Calculated properties

With G0W0 from r2SCAN, we obtain for rhombohedral KDyO2 (space group #166) (start: r²SCAN) (remark: 4f levels left out) a G0W0-corrected r2SCAN minimum direct band gap of 6.43 eV and a G₀W₀/r²SCAN gap difference Eg(direct) − Eg(fundamental) of 0.00 eV.